Calculated properties

PrCuIn (space group P-62m) by r2SCAN → Fermi-level DOS projected onto Pr 5d orbitals (per eV per Pr atom) 0.96, Fermi-level DOS projected onto Cu 3d orbitals (per eV per Cu atom) 0.089, Fermi-level DOS projected onto In 5s orbitals (per eV per In atom) 0.023, Fermi-level DOS projected onto In 5p orbitals (per eV per In atom) 0.51
Ce2NiB10 (space group Pbam) by r2SCAN → Fermi-level DOS projected onto Ce 5d orbitals (per eV per Ce atom) 0.19, Fermi-level DOS projected onto Ce 4f orbitals (per eV per Ce atom) 2.16, Fermi-level DOS projected onto Ni 3d orbitals (per eV per Ni atom) 0.34, Fermi-level DOS projected onto B 2p orbitals (per eV per B atom) 0.079
Mg16Al12Ge (space group Cm) by r2SCAN → Fermi-level DOS projected onto Al 3p orbitals (per eV per Al atom) 0.33, Fermi-level DOS projected onto Ge 4s orbitals (per eV per Ge atom) 0.12, Fermi-level DOS projected onto Ge 4p orbitals (per eV per Ge atom) 0.41
Hf2Pd3 (space group Cmcm) by r2SCAN → Fermi-level DOS projected onto Hf 5d orbitals (per eV per Hf atom) 0.62, Fermi-level DOS projected onto Pd 4d orbitals (per eV per Pd atom) 0.13
Sr5Ca2Sn3N2 (space group Cmmm) by r2SCAN → Fermi-level DOS projected onto Sr 4d orbitals (per eV per Sr atom) 0.093, Fermi-level DOS projected onto Ca 3d orbitals (per eV per Ca atom) 0.044, Fermi-level DOS projected onto Sn 5s orbitals (per eV per Sn atom) 0.040, Fermi-level DOS projected onto Sn 5p orbitals (per eV per Sn atom) 0.29, Fermi-level DOS projected onto N 2p orbitals (per eV per N atom) 0.039
Hf2Pd9Pt (space group P4/mmm) by r2SCAN → Fermi-level DOS projected onto Hf 5d orbitals (per eV per Hf atom) 0.38, Fermi-level DOS projected onto Pd 4d orbitals (per eV per Pd atom) 0.32, Fermi-level DOS projected onto Pt 5d orbitals (per eV per Pt atom) 1.38
Y2MgIr4Ga3 (space group P-4m2) by r2SCAN → Fermi-level DOS projected onto Y 4d orbitals (per eV per Y atom) 0.49, Fermi-level DOS projected onto Ir 5d orbitals (per eV per Ir atom) 0.36, Fermi-level DOS projected onto Ga 4s orbitals (per eV per Ga atom) 0.057, Fermi-level DOS projected onto Ga 4p orbitals (per eV per Ga atom) 0.37
Rb3Mn4F12 (space group Im-3m) by r²SCAN+U → Fermi-level DOS projected onto Mn 3d orbitals (per eV per Mn atom) 0.45, Fermi-level DOS projected onto F 2p orbitals (per eV per F atom) 0.092